First-principles data

Compound; Symmetry; Functional; Result; experiment
tetragonal SrPd₄Sn₆; I-42m; DFT-r2SCAN; "energy above hull 80 meV/atom; cohesive energy 3.90 eV/atom; states at Fermi level 0.45 per eV per atom; unenhanced Sommerfeld coefficient 11.8 mJ/(mol K²); density 8.08 g/cm³; formation energy with spin-orbit coupling -0.459 eV/atom"; -
YI3; R-3; r²SCAN+rVV10; "vibrational entropy (50 K) 48.4 J/(mol K); vibrational entropy (100 K) 99.2 J/(mol K); vibrational entropy (200 K) 162.4 J/(mol K); vibrational entropy (298 K) 200.8 J/(mol K); vibrational entropy (600 K) 270.0 J/(mol K); vibrational entropy (1000 K) 320.8 J/(mol K)"; standard entropy 207.1 J/(mol K) (298 K)
monoclinic MnSc₂Se₂S₂; Cm; DFT-r2SCAN; "vibrational entropy (50 K) 17.5 J/(mol K); vibrational entropy (100 K) 66.5 J/(mol K); vibrational entropy (200 K) 154.7 J/(mol K); vibrational entropy (298 K) 217.0 J/(mol K); vibrational entropy (600 K) 333.9 J/(mol K); vibrational entropy (1000 K) 422.1 J/(mol K)"; -
monoclinic CoRuAs₂; P2₁/m; PBEsol+DMFT; electronic heat capacity coefficient γ 3.604 mJ/(mol K²); -
tetragonal ScNiAlN; P4/nmm; DFT-r2SCAN; "energy above hull 380 meV/atom; cohesive energy 5.31 eV/atom; states at Fermi level 0.35 per eV per atom; unenhanced Sommerfeld coefficient 3.28 mJ/(mol K²); density 4.69 g/cm³"; -
tetragonal LaPtSi₃; I4mm; DFT-r2SCAN; "energy above hull 0.0 meV/atom; cohesive energy 5.61 eV/atom; states at Fermi level 0.25 per eV per atom; unenhanced Sommerfeld coefficient 3.00 mJ/(mol K²); density 7.56 g/cm³; formation energy with spin-orbit coupling -0.880 eV/atom"; -
hexagonal Ti₅CoSn₃; P6₃/mcm; DFT-r2SCAN; "energy above hull 10 meV/atom; cohesive energy 4.60 eV/atom; states at Fermi level 0.79 per eV per atom; unenhanced Sommerfeld coefficient 16.74 mJ/(mol K²); density 6.83 g/cm³; formation energy with spin-orbit coupling -0.387 eV/atom"; -
monoclinic AgZn₈Ga₂; C2/m; DFT-r2SCAN; "energy above hull 114 meV/atom; cohesive energy 1.75 eV/atom; states at Fermi level 0.21 per eV per atom; unenhanced Sommerfeld coefficient 5.6 mJ/(mol K²); density 7.23 g/cm³"; -